Calculations on an interstitial Al atom (Al_i) in InIr2O6 [P2_1/m] with r2SCAN meta-GGA yield a lattice volume expansion due to a single aluminum interstitial of 14.2 Å3 and a change in total cell magnetisation on addition of one aluminum atom of 1.01 μ_B.